DFT results

Calculations on C₆H₉BBr₃P in P2₁/c with r2SCAN+rVV10 yield a mean Bader charge (C) of -0.40 e, a mean Bader charge (H) of 0.09 e, a mean Bader charge (B) of 1.38 e, a mean Bader charge (P) of 1.92 e and a mean Bader charge (Br) of -0.57 e.

With PET-OMat-S (machine-learned potential), we obtain for FeNbO₃ in R-3c (remark: without LO-TO splitting) a highest zone-center phonon frequency of 613 cm-1.

Calculations on 1L-ZrSe₂/1L-MoₓW₁₋ₓS₂ (x = 0.75) with r2SCAN+rVV10 with HSE06 band edges (remark: this method failed a lab check: barrier for holes) yield a hole barrier from the lower sheet into the upper of -0.172 eV.

With r2SCAN+rVV10, we obtain for a SrSn(010)/TiGe₂(001) junction, coincidence cell 3 a work of separation of 1.35 J/m² and a shortest distance across of 2.90 Å.

Calculations on CaY₂Al₆ in P6/mmm with r²SCAN yield an interband ε2 (0.5 eV) of 32, an interband ε2 (0.75 eV) of 28, an interband ε2 (1 eV) of 23, an interband ε2 (1.25 eV) of 17, an interband ε2 (1.5 eV) of 19 and an interband ε2 (2 eV) of 23.

Calculations on BaLaAgTeS₂ in Cmcm with r2SCAN + spin-orbit coupling yield a valence spin splitting of 0.00 meV, a valence spin splitting coefficient α of 0.00 eV Å, a conduction spin splitting of 0.00 meV and a conduction spin splitting coefficient α of 0.00 eV Å.

Calculations on Ag₃SbSe₃Te in R3m with r²SCAN yield a volume of 36.3 Å³/atom.

With r²SCAN, we obtain for Sr2Mg2PdPtSi4 in C222 a formation energy of -0.63 eV/atom.

With r2SCAN50, we obtain for RbAuSe in Cmcm (remark: doubtful: the step to a band edge, which was taken from another method's bands, may not hold here) a theoretical band gap of 5.10 eV.

With r²SCAN, we obtain for α-Bi(SeO₃)Cl an electronic permittivity of 4.08, an ionic permittivity of 16.5, a refractive index of 2.02, a birefringence of 0.190, a reflectance below the gap of 0.114 and an electronic polarisability of 13.7 Å³ per formula unit.

With r²SCAN, we obtain for Pu2H4Se in R-3m a net magnetic moment of 0.00 μB/atom.

With B3LYP, we obtain for iron(III) selenite in P6₃/m a spin moment of Fe of 3.93 μB.

With r2SCAN+rVV10, we obtain for Ba₃Sb₂Se₇ in C2/c a mean Bader basin volume (Ba) of 27.1 Å³, a mean Bader basin volume (Sb) of 29.3 Å³ and a mean Bader basin volume (Se) of 34.8 Å³.

With r²SCAN, we obtain for TbCo₃B₂ in P6/mmm a mean Bader charge (Tb) of 1.48 e, a mean Bader charge (Co) of -0.17 e and a mean Bader charge (B) of -0.49 e.

Calculations on Rb₄BeAsP in P1 with MS1 yield a mean electron effective mass of 0.32 m_e.

With r²SCAN, we obtain for MoFe₃Al₈ in P4/mmm a theoretical band gap of 0.00 eV.

With PBEsol+DMFT, we obtain for MnAlCl6 in C2/m a largest lasting moment of a d shell in the paramagnet of 4.051 μB and a largest instantaneous moment of a d shell of 4.139 μB.

With r²SCAN, we obtain for ScHfN2 in P4/mmm a superconducting gap of 0.12 meV, a gap spread of 130 %, a London penetration depth of 34 nm, a coherence length of 1300 nm, a Sommerfeld coefficient with phonon enhancement of 2.7 mJ/(K² mol of formula units) and a states of both spins at Fermi level of 0.20 per eV per atom.

With GLLB-SC, we obtain for Be4CdSe5 in P3m1 a hole mass (harmonic mean over directions) of 0.604 m_e.

With r²SCAN, we obtain for Hf6Sn2P in P-62m an elastic constant (C11) of 226 GPa, an elastic constant (C12) of 79.4 GPa, an elastic constant (C13) of 107 GPa, an elastic constant (C33) of 169 GPa and an elastic constant (C44) of 85.8 GPa.

Calculations on MoPt₂ in I4/mmm with MACE-MPA-0 (machine-learned potential) (remark: without LO-TO splitting) yield a highest zone-center phonon frequency of 152 cm-1.

Calculations on the (11-20) facet of Ba₃Cr₂S₆ in R-3c (terminated by 2 Ba, with 2 S beneath) with r²SCAN yield a surface energy of 0.60 J/m2.

Calculations on GaSn in C2/m with WC yield a density of states within about 0.2 eV of the Fermi level of 0.465 states/eV per atom.

With r²SCAN, we obtain for Rh₃BiTe in Pmc2₁ a formation energy of -0.15 eV/atom.

Calculations on BaMgSeSO₈ in R3 (at 10 GPa) with HSE06 yield a theoretical band gap of 6.79 eV.

Calculations on TiTa in P4/nmm with r²SCAN yield a states at Fermi level with spin-orbit coupling of 1.28 per eV per atom and a cohesive energy with spin-orbit coupling of 6.01 eV/atom.

Calculations on AgNiTiS₃ in P2₁/m with r²SCAN yield a field gradient Vzz (Ag) of 8.62 ×10²¹ V/m², a field gradient's asymmetry (Ag) of 0.19, a field gradient Vzz (Ni) of -4.26 ×10²¹ V/m², a field gradient's asymmetry (Ni) of 0.37, a quadrupole coupling size (Ni) of 16.7 MHz and a highest NQR line (Ni) of 8.52 MHz.

With PBEsol + spin-orbit coupling, we obtain for Hf2V3Co in R-3m a plasma energy of 2.7 eV, a root mean square Fermi speed of 0.26 ×10⁶ m/s, a states of both spins at Fermi level of 0.64 per eV per atom, an electron phonon coupling lambda of 0.28, a transport electron phonon coupling of 0.28 and a phonon energy below which half of the transport coupling lies of 19 meV.

Calculations on Na2(OH)I in P21/m with r²SCAN yield an electrons per atom (filled shells, O 2p) of 5.2, a band centre from the valence band top (filled shells, O 2p) of -2.44 eV, an electrons per atom (filled shells, H 1s) of 0.3, a band centre from the valence band top (filled shells, H 1s) of -5.30 eV, an electrons per atom (filled shells, I 5p) of 5.7 and a band centre from the valence band top (filled shells, I 5p) of -1.72 eV.

With r²SCAN, we obtain for Pr₂RhNpO₈ in P-1 an effective density of valence states at 300 K of 2.4e+20 per cm³, a distance to the next valence band of its spin of 0.38 eV and a distance to the valence top of the other spin of 0.18 eV.

With r²SCAN, we obtain for SnIrO4 in Cmmm a mean field temperature of 246 K, a Curie Weiss temperature of 191 K and a magnon bandwidth of 336 meV.

Calculations on Sr2GeAsN in P21/m (at 600 K) with r²SCAN yield a lattice thermal conductivity (a) of 1.2 W/(m K), a lattice thermal conductivity (b) of 1.6 W/(m K) and a lattice thermal conductivity (c) of 1.1 W/(m K).